Calculated properties

ZrCuZnSn (Pmmm) by r2SCAN → mean imaginary part of the interband dielectric function from 800 to 2500 nm 19
cubic TiS2 (Fd-3m), [110]–[001] shear strain: +2.25% by PBEsol → elastic strain energy 1.186 meV atom⁻¹, shear component of the stress tensor 0.911 GPa
CaIrZnAl (Amm2) by r2SCAN → electronic density of states at the Fermi level N(EF) 0.38 per eV per atom
LiTbGe (P-62m) by r2SCAN → absorptive part of the interband relative permittivity at 0.5 eV 14, absorptive part of the interband relative permittivity at 0.75 eV 9.3, absorptive part of the interband relative permittivity at 1 eV 10, absorptive part of the interband relative permittivity at 1.25 eV 14, absorptive part of the interband relative permittivity at 1.5 eV 16, absorptive part of the interband relative permittivity at 2 eV 21
PtSe2 (R-3m) by r²SCAN+D4 → formation energy per atom -0.42 eV/atom
Li5NBr2 (Immm), [010]–[100] shear strain: +2.25% by HSE06 → lowest optical-branch frequency at the BZ center (negative for an imaginary mode) 77.78 cm⁻¹
Au3Sn2Bi2 (C2/m), (110)-oriented surface, 8.1 Å thick by HISS → calculated band gap Eg 0.00 eV
Nb2PtGa3 (P63/mmc), V_Nb^× defect, 36-atom supercell by LDA → electronic DOS in a window of about ±0.4 eV centered on the Fermi energy 0.454 states/eV per atom